Calculated properties

* SnBa6O8 in Fm-3m: HSE06 hybrid DFT conventional cell volume 1242 Å³, number of formula units Z 4
* L12 Rh3Nb: HSE06 hybrid DFT unit cell volume (4 atoms) 56.85 Å³
* ordered GeSe0.5Te0.5 in Pmc21: r2SCAN+rVV10 conventional cell volume 208.2 Å³, number of atoms in the cell 8
* CaCdMg2S4 in Cm: r2SCAN meta-GGA cell volume V 405.2 Å³, number of formula units Z 2
* InGa3AsSb2P in Pm: r2SCAN meta-GGA volume of the conventional unit cell 211.0 Å³, number of formula units Z 1
* Co2Li3O5 in P-1: r2SCAN+U cell volume (20 atoms) 158.8 Å³
* YSc2InN4 in I-4m2: PET-OMat-S (machine-learned potential) cell volume V (Z = 2) 204.2 Å³
* SnCuHf in P63mc: HSE06 hybrid DFT unit-cell volume (Z = 2) 110.8 Å³